formula	space group	method	remark	result
Hf15LaN8	#44	r²SCAN	-	density ρ 12.78 g cm⁻³; E_hull (compound itself excluded from the hull) 110 meV atom⁻¹; cohesive energy (E_coh) 6.98 eV atom⁻¹; DOS at EF 0.44 per eV per atom
ordered RuAl0.75In2.25	#1	r²SCAN	-	density ρ 7.499 g cm⁻³; mean nearest-neighbour distance 2.607 angstrom; lattice constant a 6.934 angstrom; unit-cell parameter b 6.966 angstrom; cell parameter along the c axis 6.971 angstrom; mean interatomic distance between indium and its 2 nearest neighbouring atoms 2.681 angstrom
Sc2WN4	Pbam	r²SCAN	-	density ρ 7.07 g cm⁻³; cohesive energy (E_coh) 6.37 eV atom⁻¹
amorphous Si59Sr33Ca8 oxide	-	r2SCAN+rVV10	a learned potential made the glass	density ρ 3.27 g cm⁻³
RbK2Gd(PO4)2	P-3m1	r²SCAN	-	density ρ 3.89 g cm⁻³
CaSr2S3	#164	r²SCAN	-	density ρ 3.298 g cm⁻³; mean nearest-neighbour distance 2.951 angstrom; lattice constant a 4.196 angstrom; cell parameter along the c axis 10.29 angstrom; average S-site bond length (6 nearest neighbors) 2.968 angstrom
Ga2IrOsTh3	#44	r²SCAN	-	density ρ 12.53 g cm⁻³; E_hull (compound itself excluded from the hull) 52 meV atom⁻¹; cohesive energy (E_coh) 6.21 eV atom⁻¹; DOS at EF 0.71 per eV per atom
Cr5Ge	#139	r²SCAN	-	density ρ 7.02 g cm⁻³; E_hull (compound itself excluded from the hull) 25 meV atom⁻¹; cohesive energy (E_coh) 3.53 eV atom⁻¹; DOS at EF 0.43 per eV per atom
amorphous Sb5Se87Te8	-	r2SCAN+rVV10	a learned potential made the glass	density ρ 4.504 g cm⁻³; Young's modulus 13.645 GPa; average CN 2.084; avg. bond length 2.448 angstrom; formation energy per atom 0.072 eV atom⁻¹
ordered MoTe1.5S0.5	#194	r2SCAN+rVV10	-	density ρ 6.99 g cm⁻³; E_hull (compound itself excluded from the hull) 17 meV atom⁻¹; cohesive energy (E_coh) 4.23 eV atom⁻¹
Rh3Sc2Ca	#123	r²SCAN	-	density ρ 6.925 g cm⁻³; mean nearest-neighbour distance 2.777 angstrom; lattice constant a 3.244 angstrom; cell parameter along the c axis 9.994 angstrom; mean first-shell distance at the Rh site 2.984 angstrom
glassy gallium indium tungsten oxide (In/(Ga+In+W) = 0.17, W/(Ga+In+W) = 0.17)	-	r2SCAN+rVV10	a learned potential made the glass	density ρ 5.753 g cm⁻³; Young's modulus 88.466 GPa; average coordination number of the cations 4.760; avg. bond length 1.920 angstrom; formation energy per atom -2.015 eV atom⁻¹